DFT results

Q: What does DFT (r2SCAN) give for Ba3AgNb2O9 (C2/m)?
A: The mean electron effective mass is 1.70 m_e.

Q: What does TM give for Ta2IrPtCu2Al2 (P-4m2) (on the lattice of Zr2IrPtCu2Al2)?
A: The density of states within about 0.2 eV of the Fermi level is 0.415 states/eV per atom.